First-principles data

Q: What does LDA+SOC give for Sn3TaC (tin tantalum carbide) (Pm-3m)?
A: The conventional cell volume (5 atoms) is 94.73 Å³ and the volume per atom is 18.95 Å³.